CdZn3O4 in P3m1, #156 by GGA-PBE -> conventional cell volume 107.8 Å³, number of formula units Z 1